Q: What does r2SCAN+U give for NaCeCu2Cl8 (space group P-1)?
A: The energy separation between the spin-up and spin-down valence band maxima is 0.50 eV and the CBM offset between the two spin channels is 0.29 eV.

Q: What does r2SCAN give for Ce3NbO4S3 (space group Pbam)?
A: The energy separation between the spin-up and spin-down valence band maxima is 2.19 eV and the CBM offset between the two spin channels is 0.33 eV.

Q: What does r2SCAN+U give for A-site-ordered perovskite CaCu3Mn4O12?
A: The energy separation between the spin-up and spin-down valence band maxima is 0.45 eV and the CBM offset between the two spin channels is 1.38 eV.

Q: What does r2SCAN+rVV10 give for NaNpI4 (space group C2/m)?
A: The energy separation between the spin-up and spin-down valence band maxima is 0.96 eV and the CBM offset between the two spin channels is 0.71 eV.

Task: estimate the r2SCAN result for TlIrF6 (space group R-3).
Answer: energy separation between the spin-up and spin-down valence band maxima 0.32 eV and CBM offset between the two spin channels 2.77 eV

Q: What does r2SCAN+U give for K4CuV5O15Cl (space group P4)?
A: The energy separation between the spin-up and spin-down valence band maxima is 0.35 eV and the CBM offset between the two spin channels is 0.01 eV.

Q: What does r2SCAN give for EuAl4S7 (space group Pmn2_1)?
A: The energy separation between the spin-up and spin-down valence band maxima is 2.33 eV and the CBM offset between the two spin channels is 0.23 eV.

Q: What does r2SCAN+rVV10 give for Bi2CuUS6 (space group R3)?
A: The energy separation between the spin-up and spin-down valence band maxima is 0.03 eV and the CBM offset between the two spin channels is 0.43 eV.